First-principles data

Formula & Symmetry & Method & Remark & E$_{form}$ [eV/atom] \\
\hline
ZnY2ScC & P4/mmm & PET-MAD-S 1.6 (machine-learned potential) & - & -0.45 \\
LaAl$_{2}$N$_{3}$ & #36 & r2SCAN & - & -1.56 \\
ordered CsAgSe$_{0.5}$Te$_{0.5}$ & #99 & LDA & - & -0.63 \\
Rb$_{2}$LaBiTe$_{2}$S$_{2}$ & #10 & HSE06 & - & -1.27 \\
Mg6Ir2Ag & P-3m1 & r2SCAN & - & -0.27 \\
Ba$_{2}$AsSe$_{4}$ & #11 & r2SCAN+rVV10 & - & -1.41 \\
K$_{5}$CuO$_{2}$(O$_{2}$) & #19 & r2SCAN+U & - & -1.15 \\
HoCrTeO6 & P-31c & r2SCAN+U & - & -2.42 \\
B2 PdBe & Pm-3m & r2SCAN & - & -0.58 \\
PuFeAl & #12 & r2SCAN & - & -0.24 \\
K$_{4}$La$_{3}$YS$_{8}$ & #166 & r2SCAN+rVV10 & - & -2.20 \\
Nb$_{2}$MoS$_{5}$Se & #8 & rev-vdW-DF2 & doubtful: it includes the strain energy of another functional's geometry & -1.08 \\
PaS$_{2}$I & #59 & r2SCAN+rVV10 & - & -1.57 \\
AlPd$_{3}$ & #221 & TM & - & -0.58 \\
C9H10N6O9Zn & P-1 & r2SCAN+rVV10 & - & -0.37 \\
Sc$_{4}$InSe$_{6}$ & #63 & r2SCAN & - & -1.68 \\